First-principles data

Task: estimate the PBEsol+DMFT at 600 K result for Mn₅O₈ [R-3] (double counting: following, kelvin: 600).
Answer: proportion of states on the magnetic ions at that gap's poorer edge 59 %

Q: What does PBEsol+DMFT at 600 K give for FeNa₂O₃ [C2] (double counting: following, kelvin: 600)?
A: The proportion of states on the magnetic ions at that gap's poorer edge is 4 %.

Task: estimate the PBEsol+DMFT at 600 K result for TlCoCl3 [P63/mmc].
Answer: proportion of states on the magnetic ions at that gap's poorer edge 74 %

Q: What does PBEsol+DMFT at 600 K give for MoZrBr₂Cl₆ [P2] (double counting: following, kelvin: 600)?
A: The proportion of states on the magnetic ions at that gap's poorer edge is 0.0 %.